Simulation summary

Fe2PtNi(110) slab [Pmmm], d_slab = 8.5 Å by PBEsol -> mean distance to the nearest neighbour 2.470 Å, distance between the film's outermost nuclei 6.390 Å, shortest distance between two atoms 2.420 Å